With r²SCAN, we obtain for CsF (space group F-43m) a unit cell volume of 284.5 Å³, a number of atoms in the cell of 8 and a volume per atom of 35.56 Å³.